Simulation summary

Calculations on hcp Li [P6$_{3}$/mmc, hexagonal] with DFT-PBEsol (remark: doubtful: the k-mesh, or the interpolation on it, may be too coarse) yield a linear thermal expansion coefficient perpendicular to the c axis at 300 K of 28.37 ppm/K and a linear thermal expansion coefficient parallel to the c axis at 300 K of 49.43 ppm/K. When Li (Im-3m) is measured, the linear thermal expansion coefficient is 46 10⁻⁶/K (298 K). When Li (bcc, Im-3m) is measured, the linear thermal expansion coefficient is 46 10⁻⁶/K (300 K).